First-principles data

DFT (r2SCAN) predicts that La2Rh5Cu2Sb (lanthanum rhodium copper antimonide) in P4/mbm has a unscreened plasma energy of free electrons of 3.08 eV, a least unscreened plasma energy over polarisations of 2.71 eV, a lowest plasmon of 11.01 eV, a sunlight absorbed by an opaque piece of 44 %, a daylight through a 10 nm film of 23 % and a width of hyperbolic range of 0.00 eV.

r²SCAN+U+rVV10 predicts that Ta2VO7 (tantalum vanadium oxide) in Pnma has a calculated least direct gap of 0.92 eV.

DFT (r2SCAN) gives intermetallic CuIrRu8Ni6 in C2/m a volume of 12 Å³/atom.

DFT (r2SCAN) gives calcite-type GaBO3 in R-3c an electrons per atom (filled shells, Ga 4s) of 0.5, a band centre from the valence band top (filled shells, Ga 4s) of -6.40 eV, an electrons per atom (filled shells, Ga 4p) of 0.8, a band centre from the valence band top (filled shells, Ga 4p) of -4.30 eV, an electrons per atom (filled shells, B 2p) of 1.0 and a band centre from the valence band top (filled shells, B 2p) of -4.53 eV.